Computed values

Calculations on dichromium tritelluride (#148) with DFT-r2SCAN yield a volume of the conventional unit cell (hexagonal axes, 30 atoms) of 771.4 Å³.
Calculations on Bi14CrO24 (#1) with DFT-r2SCAN yield a volume of the conventional unit cell (Z = 1) of 654.4 Å³.
With BLYP, we obtain for AgGa5S4Se4 (#111) a volume of the conventional unit cell of 370.2 Å³ and a number of formula units Z of 1.
With DFT-r2SCAN, we obtain for Zr3Cu4Ge4 (Immm) a volume of the conventional unit cell (Z = 2) of 345.8 Å³.
With DFT-HSE06, we obtain for Ba4PdPt3Te4 (#5) a volume of the conventional unit cell (24 atoms) of 697.8 Å³ and a volume per atom of 29.08 Å³.
With r²SCAN+rVV10, we obtain for MnOSe (#62) a volume of the conventional unit cell (12 atoms) of 187.4 Å³.
Calculations on Ru2CoAg (#47) with DFT-PBE yield a volume of the conventional unit cell of 56.62 Å³, a number of formula units Z of 1 and a volume per atom of 14.15 Å³.
Calculations on CdSb2 (#98) with r²SCAN+rVV10 yield a volume of the conventional unit cell (Z = 4) of 377.3 Å³.